{"formula": "BaRe4Si4", "sg": "I4/m, no. 87", "xc": "r²SCAN", "E_form [eV per atom]": -0.22}
{"formula": "BaPbCdO2Br2", "sg": "Cm, no. 8", "xc": "HSEsol", "lowest zone-centre optic mode frequency (negative when imaginary) [1/cm]": 55.82}
{"formula": "α-Si3N4", "sg": "P31c", "case": "Cr on Si's site, site 6c at 0.08 0.51 0", "xc": "r²SCAN with HSE06 band edges", "(2-/-) charge transition level above the VBM [eV]": 4.86, "(2-/-) charge transition level below the CBM [eV]": 1.27}
{"formula": "LaYPt2", "sg": "Amm2, no. 38", "xc": "PET-MAD-S 1.6 (machine-learned potential)", "lowest zone-centre optic mode frequency (negative when imaginary) [1/cm]": 62.20}
{"formula": "RbCrP2Se2S5", "sg": "C2, no. 5", "xc": "r²SCAN+rVV10", "E(VB) − E(VB−1) in the spin channel of the valence-band maximum [eV]": 0.03}
{"formula": "ZnAlMoO4", "sg": "Cmcm, no. 63", "xc": "r²SCAN+U", "effective mass of electrons [m₀]": 0.39}
{"formula": "CuMnO3", "sg": "P-1, no. 2", "xc": "r²SCAN+U", "electron effective mass along a direction 20° from [101] [m₀]": 0.57, "electron effective mass along a direction 11° from [10−1] [m₀]": 1.3, "electron effective mass m_e* (20° off the b-axis) [m₀]": 4.7}
{"formula": "rhombohedral vanadium trioxide", "xc": "LDA", "longitudinal sound velocity [km s⁻¹]": 8.61, "v_T [km s⁻¹]": 4.51, "θ_Debye [K]": 711, "measured": "longitudinal speed of sound 7.517 km/s (α-Al2O3 type (trigonal), single crystal, 273 K, Hill average, ultrasonic pulse), transverse speed of sound 4.058 km/s (α-Al2O3 type (trigonal), single crystal, 273 K, Hill average, ultrasonic pulse), Debye temperature 580 K"}
{"formula": "NiS(10-11)/Mn2Au(110)", "xc": "r²SCAN+rVV10", "minimum atom–atom distance between film and substrate [angstrom]": 2.21}
{"formula": "Fe(110) on CuCrO2(1-102), fit 2", "xc": "r²SCAN+rVV10 with HSE06 band edges", "remark": "this method failed a lab check: a barrier's change between two metals on one substrate", "Schottky barrier height for electrons [eV]": 1.49, "Schottky barrier height for holes [eV]": 1.77}
{"formula": "Ca3InP3", "sg": "Pnma, no. 62", "case": "absolute temperature 300 K", "xc": "r²SCAN", "frequency at 50% cumulative lattice thermal conductivity [1/cm]": 47, "frequency at 90% cumulative lattice thermal conductivity [1/cm]": 150}
{"formula": "Cs2Ge3Br8", "sg": "C2/m, no. 12", "xc": "r²SCAN+rVV10", "VBM-referenced center of mass of the occupied Br 4p partial DOS [eV]": -1.98}
{"formula": "yttrium oxysulphate (Y2O2(SO4))", "sg": "C2/c, no. 15", "xc": "r²SCAN", "G-modulus [GPa]": 52.4, "modulus of elasticity [GPa]": 139, "Poisson's ratio ν": 0.32, "ρ [g cm⁻³]": 4.79, "bulk modulus B [GPa]": 131, "Ranganathan–Ostoja-Starzewski anisotropy index": 0.61}
{"formula": "Sc5PdPt4", "sg": "P4/mmm", "xc": "r²SCAN", "Fermi-level DOS projected onto Sc 3d orbitals (per eV per Sc atom)": 0.53, "Fermi-level DOS projected onto Pd 4d orbitals (per eV per Pd atom)": 0.20, "Fermi-level DOS projected onto Pt 5d orbitals (per eV per Pt atom)": 0.23}
{"formula": "C6H15AgF6N3P", "sg": "P-1, no. 2", "xc": "r²SCAN+rVV10", "V_zz at the Ag nucleus [×10²¹ V/m²]": 20.7, "asymmetry parameter η of the Ag EFG tensor": 0.47, "V_zz at the P nucleus [×10²¹ V/m²]": 0.167, "asymmetry parameter η of the P EFG tensor": 0.78}
{"formula": "chalcopyrite CuTlSe2", "xc": "PBEsol", "lowest zone-centre optic mode frequency (negative when imaginary) [1/cm]": 44.43}
{"formula": "NiPt2Zn8", "sg": "Immm, no. 71", "xc": "r²SCAN", "theoretical bandgap energy [eV]": 0.00}
{"formula": "CsV(SO4)2", "sg": "R-3, no. 148", "xc": "r²SCAN+U", "effective mass of electrons [m₀]": 7.00}
{"formula": "Al3N2As", "sg": "P3m1, no. 156", "case": "same cell size and shape as Al3N2P", "xc": "PBEsol", "lowest zone-centre optic mode frequency (negative when imaginary) [1/cm]": 38.25}
{"formula": "Ni5As", "sg": "Cmmm, no. 65", "xc": "MACE-MPA-0 (machine-learned potential)", "G_H [GPa]": 65.80, "isotropic Young's modulus in the Voigt–Reuss–Hill (VRH) scheme [GPa]": 177.8, "polycrystalline Poisson's ratio ν (Hill average)": 0.351, "polycrystalline P-wave velocity [km s⁻¹]": 5.632, "transverse elastic wave velocity in the polycrystal [km s⁻¹]": 2.700, "Debye temperature Θ_D from the average sound velocity [K]": 402.8}
{"formula": "RbAlCl4", "sg": "Pnma, no. 62", "xc": "r²SCAN+rVV10", "density-of-states mass of conduction electrons [m₀]": 0.42, "CB effective density of states at 300 K [cm⁻³]": 6.9e+18, "energy difference between the first and second conduction bands [eV]": 0.94, "hole mass [m₀]": 4.6, "density of states effective mass of holes [m₀]": 9.0, "valence band effective density of states N_v at 300 K [cm⁻³]": 6.8e+20}
{"formula": "Na2Y2ZrSe6", "sg": "C2/m", "xc": "r²SCAN+rVV10", "b-axis hole mass m_h,b [m₀]": 0.43, "hole mass along the a-axis [m₀]": 0.49, "hole effective mass perpendicular to the ab plane [m₀]": 4.8}
{"formula": "MgIrTlH6", "sg": "P312, no. 149", "xc": "r²SCAN", "VB1–VB2 splitting [eV]": 0.56}
{"formula": "Fe(BF4)F", "sg": "C2/c", "case": "(001) surface, ending in half a plane of Fe over F, from the bulk band edges", "xc": "r²SCAN+U", "E_vac − E_CBM [eV]": 2.84}